Computed values

* NiRhB (space group Pnma): r2SCAN meta-GGA total spin moment 0.00 μB/formula unit